Q: What does r2SCAN+rVV10 give for SnMnS₃ (No. 62) (remark: may be too low, without LO-TO splitting)?
A: The largest phonon frequency in the Brillouin zone is 343 1/cm.

Task: estimate the r2SCAN result for B2 RhTi(100) surface (a half-occupied layer of Ti termination above Rh).
Answer: WF 3.4 eV

Q: What does r2SCAN give for La2RuRh3As4 (P-4m2)?
A: The interband ε2 at 0.5 eV is 48, the interband ε2 at 0.75 eV is 28, the interband ε2 at 1 eV is 25, the interband ε2 at 1.25 eV is 27, the interband ε2 at 1.5 eV is 19 and the interband ε2 at 2 eV is 18.

Q: What does PBEsol give for sodium nickel trifluoride (No. 221)?
A: The net spin moment is 0.0 μB/atom.
When NaNiF3 (phase not stated) is measured, the saturation moment per atom is 0.0118 μB (in a saturating field, 77 K, weak ferromagnetic moment of canted antiferromagnet).